r²SCAN predicts that triclinic CuSnF6 [P-1, no. 2] has an elastic constant (C11) of 59.2 GPa, an elastic constant (C12) of -3.4 GPa, an elastic constant (C13) of 29.1 GPa, an elastic constant (C22) of 43.0 GPa, an elastic constant (C23) of 25.2 GPa and an elastic constant (C33) of 87.4 GPa. r²SCAN gives Y5Ir4Pd [P4/mmm] (remark: metallic, and in good metals electrons carry most of the heat) a bulk over shear modulus of 3.39, a longitudinal sound speed of 4.07 km/s, a transverse sound speed of 1.87 km/s, a mean sound speed of 2.11 km/s, a Debye temperature of 230 K and a minimum lattice thermal conductivity of 0.59 W/(m K). r2SCAN+U gives triclinic Sr3LaMn2W2O12 [P1, no. 1] (evaluated at temperature T = 600 K) a lattice thermal conductivity of 1.7 W/(m K), an isotopically pure lattice thermal conductivity of 1.7 W/(m K), a lattice thermal conductivity in 100 nm grains of 1.5 W/(m K), a lattice thermal diffusivity of 0.56 mm²/s, an isochoric heat capacity of 2.99 MJ/(m³ K) and a heat capacity weighted anharmonic linewidth percent of frequency of 7.6. HSE06 with spin–orbit coupling gives mobile electrons in tetragonal RuGa3 [P4_2/mnm, no. 136] a Seebeck coefficient at 900 K (doping 1e+18 per cm³) of 106 μV/K, a Seebeck coefficient at 900 K (doping 1e+19 per cm³) of -452 μV/K, a Seebeck coefficient at 900 K (doping 1e+20 per cm³) of -317 μV/K and a Seebeck coefficient at 900 K (doping 1e+21 per cm³) of -158 μV/K. r²SCAN predicts that cubic LaMgAg2 [Fm-3m, no. 225] has a permittivity at 633 nm (ε1) of -8.0 and a permittivity at 633 nm (ε2) of 14. r²SCAN gives orthorhombic Fe5Ir3 [Cmmm, no. 65] a mean Bader basin volume (Fe) of 10.2 Å³ and a mean Bader basin volume (Ir) of 18.2 Å³. r2SCAN+rVV10 predicts that rhombohedral SrZnSbI [R-3m, no. 166] has a field gradient Vzz (I) of 2.43 ×10²¹ V/m², a field gradient's asymmetry (I) of 0.00, a quadrupole coupling size (I) of 40.4 MHz and a highest NQR line (I) of 12.1 MHz. r²SCAN predicts that a vacancy of Si next to interstitial O in zinc-blende SiGe [F-43m] (an ordered alloy) (remark: v_Si–O_i(-1) can rearrange into a lower defect) has a binding energy (positive if they attract) (v_Si(-1) + O_i(0) → v_Si–O_i(-1)) of 1.01 eV.